Simulation summary

With HSE, we obtain for LiScNiGe (space group F-43m) a theoretical band gap of 0.87 eV.